OFR2 gives ordered Mg0.5Hg0.5O (C2/c, no. 15) an orientationally averaged effective hole mass (harmonic average) of 1.088 m₀.
r2SCAN+D3(BJ) gives Al2GaS3 (C2/m, no. 12) an orientationally averaged effective hole mass (harmonic average) of 1.317 m₀.
PBEsol gives PTaO4 (Amm2) (remark: doubtful) an orientationally averaged effective hole mass (harmonic average) of 1.733 m₀.
PBEsol predicts that Ca6HfS8 (Fm-3m, no. 225) (under uniaxial strain of +1.5% in the [111] direction) has an orientationally averaged effective hole mass (harmonic average) of 0.608 m₀, a strain energy of 1.177 meV atom⁻¹ and a uniaxial stress (+ tensile, − compressive) of 1.161 GPa.